r²SCAN predicts that tetragonal LaZr2Pt2 (space group I4/mmm) has a n(La 5d) per atom summed over filled states of 2.2, an occupied La 5d band center relative to the Fermi level of -1.91 eV, a n(La 4f) per atom summed over filled states of 0.1, an occupied La 4f band center relative to the Fermi level of -1.80 eV, a n(Zr 4d) per atom summed over filled states of 3.0 and an occupied Zr 4d band center relative to the Fermi level of -2.57 eV.

r²SCAN gives TiFe14Ge (space group Cmmm) a n(Ti 3d) per atom summed over filled states of 3.0, an occupied Ti 3d band center relative to the Fermi level of -2.29 eV, a n(Fe 3d) per atom summed over filled states of 6.8, an occupied Fe 3d band center relative to the Fermi level of -2.40 eV, a n(Ge 4s) per atom summed over filled states of 1.5 and an occupied Ge 4s band center relative to the Fermi level of -9.98 eV.

r2SCAN+rVV10 predicts that triclinic C17H17NO5 (space group P-1) has a n(N 2p) per atom summed over filled states of 3.2 and an occupied N 2p band centre relative to the VBM of -5.95 eV.

r²SCAN predicts that tetragonal Ir5In2Sn5 (space group I4mm) has a n(Ir 5d) per atom summed over filled states of 8.2, an occupied Ir 5d band center relative to the Fermi level of -2.89 eV, a n(In 5s) per atom summed over filled states of 1.1, an occupied In 5s band center relative to the Fermi level of -6.14 eV, a n(In 5p) per atom summed over filled states of 2.0 and an occupied In 5p band center relative to the Fermi level of -3.88 eV.